First-principles data

Q: What does DD-r²SCANH give for tetragonal dicalcium silicate (space group P4/mmm)?
A: The excess of the least direct gap over the band gap by DD-r2SCANH is 0.65 eV.

Task: estimate the DD-r²SCANH with spin-orbit coupling result for Sb4O5Br2 (space group P21/c).
Answer: excess of the least direct gap over the band gap by DD-r2SCANH 0.54 eV

Q: What does DD-r²SCANH with spin-orbit coupling give for monoclinic Pb2Se5 (space group C2)?
A: The excess of the least direct gap over the band gap by DD-r2SCANH is 0.14 eV.